{"compound": "Mg2Cu4Au3", "space_group": "#12", "method": "r2SCAN meta-GGA", "calculated band gap including spin-orbit coupling [eV]": 0.00}
{"compound": "WCo3", "space_group": "#59", "method": "r2SCAN meta-GGA", "calculated band gap including spin-orbit coupling [eV]": 0.00}
{"compound": "VCu5Au6", "space_group": "#71", "method": "r2SCAN meta-GGA", "calculated band gap including spin-orbit coupling [eV]": 0.00}
{"compound": "Ba4BiP2", "space_group": "#122", "method": "r2SCAN+rVV10", "calculated band gap including spin-orbit coupling [eV]": 0.00}
{"compound": "Ba4Bi3ScO12", "space_group": "Im-3m", "method": "HSE06 hybrid DFT", "calculated band gap including spin-orbit coupling [eV]": 0.00}
{"compound": "Cs8H3Br4Cl", "space_group": "#166", "method": "HSE06 hybrid DFT", "calculated band gap including spin-orbit coupling [eV]": 4.21}
{"compound": "CdSn0.1Si0.9P2", "space_group": "I-42d", "system": "random alloy", "method": "HSE06 hybrid DFT", "calculated band gap including spin-orbit coupling [eV]": 1.96}
{"compound": "Zr5Co2Bi2", "space_group": "#64", "method": "r2SCAN meta-GGA", "calculated band gap including spin-orbit coupling [eV]": 0.00}
{"compound": "Ti2Fe2CoPtAl2", "space_group": "P-4m2", "method": "r2SCAN meta-GGA", "calculated band gap including spin-orbit coupling [eV]": 0.00}
{"compound": "Pt5InGa", "space_group": "#123", "method": "r2SCAN meta-GGA", "calculated band gap including spin-orbit coupling [eV]": 0.00}
{"compound": "Rb3CrNp3Se8", "space_group": "#166", "method": "r2SCAN+rVV10", "calculated band gap including spin-orbit coupling [eV]": 0.00}
{"compound": "HfNiP", "space_group": "Pnma", "method": "r2SCAN meta-GGA", "calculated band gap including spin-orbit coupling [eV]": 0.00}